{"compound": "lanthanum palladium oxide (La2PdO2)", "space_group": "I4/mmm", "system": "(100)-oriented surface, 3.9 Å thick film", "method": "r2SCAN", "surface ionization potential (IP) [eV]": 3.71}
{"compound": "copper scandium sulfide (CuScS2)", "space_group": "P3m1", "system": "(10-12)-oriented surface, outermost layer S, subsurface Sc, from the bulk band edges", "method": "r2SCAN", "surface ionization potential (IP) [eV]": 5.09}